{"formula": "cubic InAs(110) on a monoclinic HfS3(001) substrate", "xc": "r²SCAN+rVV10", "W_sep [J m⁻²]": 0.20, "shortest interfacial contact distance [Å]": 2.31, "interface dipole [eV]": -0.72}